Computed values

LAK gives GaAlAsSb (P3m1) a unit cell volume of 109.3 Å³ and a number of formula units Z of 1.